{"compound": "Pb4CdSe2Te3", "space_group": "R3m", "method": "HSE06", "volume of the unit cell (hexagonal axes) [Å³]": 929.2, "number of formula units Z": 3}
{"compound": "Al₂As₂BP", "space_group": "#156", "method": "PBEsol", "volume of the unit cell [Å³]": 114.0, "number of atoms in the cell": 6, "volume per atom [Å³]": 18.99}